## monoclinic Al9P (Pm)
r2SCAN results
unit cell volume: 352.4 Å³
number of atoms in the cell: 20
volume per atom: 17.62 Å³

## Ga2Al4As3Bi3 (P3m1)
PBEsol results
unit cell volume: 326.4 Å³
number of formula units Z: 1

## trigonal Ca2MgH6 (P-3m1)
r2SCAN results
unit cell volume (Z = 1): 93.06 Å³

## tetragonal Tl2MnSnTe4 (I-42m)
PBEsol results
unit cell volume: 486.0 Å³
number of formula units Z: 2